DFT-PBEsol gives CsBeAs (P-6m2) a lowest Γ-point phonon frequency excluding acoustic modes (imaginary reported as negative) of 70.17 cm^-1.

GW (G0W0 from HSE06) gives Zn₂Cu₂Ca₃P₄ (P3̄m1, #164) a Z_VBM of 0.77 and a quasi-particle pole strength at the conduction band bottom of 0.79.

r2SCAN+rVV10 gives Immm RbO(011) on R-3m NaHoS2(0001) a work of interfacial separation of 0.66 J/m², a shortest interatomic distance across the interface of 2.15 Å and an interface dipole Δ of 0.09 eV.

r2SCAN+rVV10 and r2SCAN predicts that Ba₆AsP₃ (R3, #146) has a position of the strongest Raman peak of 82 cm^-1, a percent area of the most intense Raman band of 44, a Raman efficiency (strongest line) of 2200 ×10⁻⁹ per cm per sr, a spectrally integrated Raman efficiency (all bands) of 5000 ×10⁻⁹ per cm per sr and a mean ε_∞ of 6.65.

DFT-r2SCAN predicts that Ni2NbAl (Fm-3m) has a L* (CIELAB colour) of 74, an a* value of 1, a b* value of -3 and a chroma C* of 3.

DFT-r2SCAN predicts that KBiF6 (Ia-3) has a calculated smallest direct gap including spin–orbit coupling (SOC) of 4.05 eV.

r2SCAN+rVV10 with HSE06 band edges predicts that a RbH (110) (Fm3̄m)/LiOH (001) (P4/nmm) junction has a valence band discontinuity ΔE_v (positive if higher in RbH) of 2.55 eV and a conduction band discontinuity ΔE_c (positive if higher in RbH) of 0.26 eV.

MACE-MPA-0 (machine-learned potential) gives InGa4As3Sb2 (Imm2) an isotropic shear modulus μ (Hill approximation) of 25.38 GPa, a VRH-averaged elastic modulus E of 65.37 GPa, a ν_VRH of 0.287, a H_V (empirical estimate) of 3.833 GPa, a v_L (polycrystal) of 4.028 km/s and a shear sound speed (polycrystalline) of 2.200 km/s.